First-principles data

| compound | space group | functional | result |
|---|---|---|---|
| Zr4RhGe | I422 | OFR2 | unit cell volume (Z = 2) 233.3 Å³ |
| Hf4CN2 | Cmme | DFT-PBEsol | volume of the unit cell 371.2 Å³; number of atoms in the cell 28 |
| GaBAs2 | I-42d | DFT (LDA) | cell volume (16 atoms) 275.0 Å³; volume per atom 17.19 Å³ |
| YIr2GaB | Cmcm | DFT-r2SCAN | cell volume V 325.8 Å³; number of formula units Z 4; volume per atom 16.29 Å³ |